Computed values

Within r²SCAN, NaSrBiO3 [P21/m] is found to have a conventional cell volume (12 atoms) of 195.1 Å³.

Within r²SCAN, HgS2Se2W2 [No. 164] is found to have a conventional cell volume of 150.8 Å³ and a number of formula units Z of 1.

Within r²SCAN, Cs3Cu2I [No. 123] is found to have a conventional cell volume (6 atoms) of 261.7 Å³.

Within MACE-MPA-0 (machine-learned potential), O8Si3Ti [No. 81] is found to have a conventional cell volume (Z = 1) of 207.4 Å³.

LiPd2V [No. 123] was studied in HSE, where its conventional cell volume (4 atoms) equals 54.34 Å³.

O4TaY [No. 115] was studied in rev-vdW-DF2, where its conventional cell volume equals 68.72 Å³ and its number of formula units Z equals 1.

CdCuInO3 [No. 156] was studied in PET-MAD-S 1.6 (machine-learned potential), where its conventional cell volume equals 73.02 Å³ and its number of atoms in the cell equals 6.

Hf3TaSiC [Aem2] was studied in PET-MAD-S 1.6 (machine-learned potential), where its conventional cell volume (24 atoms) equals 383.7 Å³ and its volume per atom equals 15.99 Å³.